compound  symmetry  method  result
galena (lead sulphide)  Fm3̄m  PET-OMAD-S (machine-learned potential)  unit-cell volume (Z = 4) 205.9 Å³; volume per atom 25.74 Å³
MoVLiO₄Cl  P2₁/m  r2SCAN+U  cell volume (Z = 2) 242.7 Å³
NaK₂Sb  P6₃/mmc  r2SCAN+rVV10  volume of the conventional unit cell 294.6 Å³; number of formula units Z 2
MnCoCs₂Cl₆  P3̄m1  r2SCAN+U+rVV10  volume of the conventional unit cell (Z = 1) 270.9 Å³
silver(I) telluride (Ag₂Te)  Cmcm  PBE  volume of the unit cell (12 atoms) 338.2 Å³
ThSi2-type barium digermanide  -  r2SCAN+rVV10  unit-cell volume 332.2 Å³; number of atoms in the cell 12
CaF2-type nickel disilicide  -  LDA  unit-cell volume 154.1 Å³; number of formula units Z 4
Hf₃GeO₈  C2/m  PBEsol  unit cell volume 280.7 Å³; number of atoms in the cell 24; volume per atom 11.70 Å³